First-principles data

LiLaTeF₂ (R-3m) by HSE06 => volume of the conventional unit cell (hexagonal axes, Z = 6) 570.3 Å³, volume per atom 19.01 Å³
CaMg2P2 (Pnma) by r2SCAN => conventional cell volume 443.8 Å³, number of formula units Z 4, volume per atom 22.19 Å³